First-principles data

rev-vdW-DF2 run on PbSiCSn (space group R3m, no. 160) finished: unit cell volume (hexagonal axes, 12 atoms) = 248.8 Å³
r2SCAN run on Ac₂Sb₃S₂ (space group Cmcm, no. 63) finished: volume of the conventional unit cell (Z = 4) = 829.6 Å³
HSE06 run on strontium nitride hydride (Sr₂NH) (space group P3̄m1, no. 164) finished: unit cell volume = 78.81 Å³, number of atoms in the cell = 4, volume per atom = 19.70 Å³
PET-MAD-S 1.6 (machine-learned potential) run on HgZn4S2Te3 (space group R3m) finished: unit cell volume (hexagonal axes) = 781.1 Å³, number of formula units Z = 3, volume per atom = 26.04 Å³
r2SCAN+rVV10 run on lead chloride iodide (PbICl) (space group P4/nmm, no. 129) finished: cell volume = 182.1 Å³, number of atoms in the cell = 6
r2SCAN run on Ca2InSbO6 (space group P21/c) finished: volume of the unit cell (Z = 2) = 249.6 Å³, volume per atom = 12.48 Å³
PBEsol+D3 run on CaPb₂O₅ (space group C2/c, no. 15) finished: unit cell volume = 488.4 Å³, number of formula units Z = 4, volume per atom = 15.26 Å³
PBEsol run on Sr4SnGeO8 (space group Cmmm) finished: unit cell volume = 386.5 Å³, number of formula units Z = 2
HSEsol run on molybdenum(VI) oxide (MoO₃) (space group P6₃, no. 173) finished: conventional cell volume = 94.96 Å³, number of formula units Z = 2
r2SCAN+rVV10 run on TiSi₂O₆ (space group P4₃2₁2, no. 96) finished: unit cell volume = 545.8 Å³, number of atoms in the cell = 36
PBEsol run on Rb2Li2MgZnSe4 (space group C222) finished: unit-cell volume = 491.4 Å³, number of formula units Z = 2
r2SCAN+rVV10 run on TlPbBr₂Cl (space group Cmcm, no. 63) finished: unit-cell volume (Z = 4) = 652.4 Å³
LDA run on thortveitite-type Sc2Ge2O7 (space group C2/m) finished: unit cell volume = 264.7 Å³, number of formula units Z = 2
MS-B86bl run on CuAuSb₄ (space group Fdd2, no. 43) finished: unit cell volume (Z = 8) = 1168 Å³, volume per atom = 24.33 Å³
PET-OMat-S (machine-learned potential) run on KMnOSe (space group P4/nmm, no. 129) (remark: not the ground state) finished: unit cell volume (Z = 2) = 190.2 Å³
rSCAN run on rock-salt germanium monoselenide (space group Fm3̄m, no. 225) finished: unit cell volume (Z = 4) = 176.8 Å³, volume per atom = 22.10 Å³